Calculated properties

formula; symmetry; case; functional; remark; result
orthorhombic Cs2P3 (001) with a rhombohedral PdCoO2 (0001) overlayer; -; -; r²SCAN+rVV10; -; "shortest distance across 2.80 Å; interface dipole 6.39 eV"
CdSiAsP; Cc; O on P's site, in the growth that favours it most; r²SCAN with HSE06 band edges; -; formation energy with Fermi level in mid gap 2.22 eV
intermetallic HfCo; Pm-3m; -; DFT (r2SCAN); the magnetic order is undecided; "largest atomic moment 1.36 μB; magnetisation 0.00 T; size of the spin polarisation at Fermi level 0.00 %"
intermetallic BaMg3Al2; C2/m; -; DFT (r2SCAN); -; bulk modulus 37 GPa
4H-SiC/a-TiO1.22N0.52 interface; -; -; dielectric-dependent PBE0; a learned potential made the glass; theoretical insulator gap 3.08 eV
sodium aluminate; Pna21; -; DFT (r2SCAN); -; "electron Frohlich coupling 2.09; electron polaron binding 151 meV; electron polaron mass 0.65 m_e; hole Frohlich coupling 6.69; mean longitudinal polar phonon 70 meV"
calcium lanthanum chromium oxide CaLaCr2O6; Pmn21; -; hybrid DFT (HSE06); -; theoretical band gap 1.30 eV
calcium rhodium carbide Ca3RhC4; C2/m; -; DFT (r2SCAN); -; "permittivity at 633 nm (ε1) 5.6; permittivity at 633 nm (ε2) 7.0"
intermetallic Ta3Nb4; I4/mmm; (110) in-plane biaxial strain of -0.75%; DFT (r2SCAN); without LO-TO splitting; highest zone-center phonon 206 cm-1
silver chromium tantalum sulfide Ag2Cr3TaS8; P2/m; -; DFT (r2SCAN); -; "Neel temperature 92 K; mean field temperature 153 K; Curie Weiss temperature 46 K; magnon bandwidth 36 meV; fastest magnon speed 7.3 km/s; slowest magnon speed 1.8 km/s"
K2BeGeTe4; I-4; (001) in-plane biaxial strain of +3%; hybrid DFT (HSE06); -; theoretical smallest direct gap 2.037 eV
potassium sodium gadolinium iodide KNa2GdI6; C2; -; hybrid DFT (HSE06); -; theoretical band gap 4.14 eV
hafnium indium oxide Hf3InO; Cmcm; (001) in-plane biaxial strain of +3%; DFT (PBEsol); -; volume 17.7 Å³/atom
calcium vanadium oxide Ca5VO6; C2/m; -; Boltzmann equation in the hybrid HSE06; -; mean width of the phonons, as a share of their frequency, at 300 K by the Boltzmann equation in HSE06 1.46 %
La8Al2Ge; C2/m; -; DFT (r2SCAN); -; "mean Bader basin volume (La) 29.9 Å³; mean Bader basin volume (Al) 35.7 Å³; mean Bader basin volume (Ge) 33.0 Å³"
strontium ytterbium molybdenum oxide Sr2YbMoO6; P21/c; -; PBEsol+U; -; "strongest infrared line 541 cm-1; strongest infrared line's intensity 1681 km/mol; total infrared intensity 11892 km/mol; highest polar longitudinal frequency 695 cm-1"